| crystal | symmetry | system | method | remark | result |
|---|---|---|---|---|---|
| orthorhombic Sc3RuPt2Ge3 | Amm2 | - | r2SCAN meta-GGA | - | unscreened intraband plasma energy 3.70 eV; smallest principal value of unscreened ħω_p 1.81 eV; lowest plasmon energy 16.87 eV; opaque-surface solar absorptance α_sol 48 %; luminous transmittance of a 10 nm thick film 28 %; spectral width of the hyperbolic regime 0.08 eV |
| orthorhombic Ca3SiF2 | Cmcm | - | r2SCAN meta-GGA | - | lowest q = 0 optical phonon frequency ν_opt (minus sign if imaginary) 65.11 1/cm; relative permittivity ε_r (electronic contribution, averaged over directions) 8.391; mean long-wavelength refractive index 2.897 |
| amorphous Si91B9 oxide | - | - | r2SCAN+rVV10 | a learned potential made the glass; the cells have voids | density d 2.19 g/cm^3 |
| RaSnF6 | R-3 | (11-20) surface, 7.6 Å film | HSE06 hybrid DFT | - | theoretical band-gap energy 7.6 eV |
| MgCoIn2 | Imm2 | - | r2SCAN meta-GGA | - | ⟨V_Bader⟩(Mg) 8.3 Å^3; ⟨V_Bader⟩(Co) 19.5 Å^3; ⟨V_Bader⟩(In) 27.0 Å^3 |
| tetragonal Ni5InAs | P4/mmm | - | r2SCAN meta-GGA | - | ⟨V_Bader⟩(Ni) 12.1 Å^3; ⟨V_Bader⟩(In) 14.4 Å^3; ⟨V_Bader⟩(As) 14.7 Å^3 |
| monoclinic NaSnBrF2 | P2_1/m | - | r2SCAN meta-GGA | - | electron effective mass for density of states calculations 1.7 m₀; conduction-band effective DOS at 300 K 5.6e+19 cm⁻³; gap to the next-higher conduction band 0.25 eV; hole effective mass m_h* 1.5 m₀; valence band DOS mass 2.9 m₀; effective DOS N_v (T = 300 K) 1.3e+20 cm⁻³ |
| cubic CuIn8O8 | Fm-3m | - | r2SCAN meta-GGA | - | intermediate principal plasma energy normalized to the largest 1; solar-weighted absorptance of a planar surface 72 %; luminous transmittance in daylight (10 nm film) 69 %; plasmonic quality factor −ε_1/ε_2 at 633 nm 0.00; optical reflectivity at a wavelength of 633 nm 19 %; reflectance contrast between polarisations at 633 nm 0 points |